Within r2SCAN+rVV10, C38H30Cl2O2P2Ru in P-1 is found to have a principal EFG component V_zz at the Ru site of 14.4 ×10²¹ V/m², an asymmetry parameter η of the Ru EFG tensor of 0.56, an unsigned quadrupole coupling constant (QCC) of Ru of 161 MHz, a Ru NQR frequency ν_NQR (highest line) of 45.7 MHz, a principal EFG component V_zz at the P site of -6.33 ×10²¹ V/m² and an asymmetry parameter η of the P EFG tensor of 0.06.
Y2Co3Ru in R-3m was studied in DFT (r2SCAN), where its principal EFG component V_zz at the Y site equals 1.91 ×10²¹ V/m², its asymmetry parameter η of the Y EFG tensor equals 0.00, its principal EFG component V_zz at the Co site equals -2.92 ×10²¹ V/m², its asymmetry parameter η of the Co EFG tensor equals 0.89, its unsigned quadrupole coupling constant (QCC) of Co equals 29.6 MHz and its Co NQR frequency ν_NQR (highest line) equals 5.81 MHz.
CaV2Al20 in Fd-3m was studied in DFT (r2SCAN), where its principal EFG component V_zz at the Ca site equals 0.00 ×10²¹ V/m², its principal EFG component V_zz at the V site equals -2.35 ×10²¹ V/m², its asymmetry parameter η of the V EFG tensor equals 0.00, its unsigned quadrupole coupling constant (QCC) of V equals 2.96 MHz and its V NQR frequency ν_NQR (highest line) equals 0.634 MHz.
Within DFT (r2SCAN), hexagonal Al6 Hf2 Sc1 in No. 191 is found to have a principal EFG component V_zz at the Sc site of -3.56 ×10²¹ V/m², an asymmetry parameter η of the Sc EFG tensor of 0.00, an unsigned quadrupole coupling constant (QCC) of Sc of 19.0 MHz, a Sc NQR frequency ν_NQR (highest line) of 4.06 MHz, a principal EFG component V_zz at the Hf site of -23.1 ×10²¹ V/m² and an asymmetry parameter η of the Hf EFG tensor of 0.00.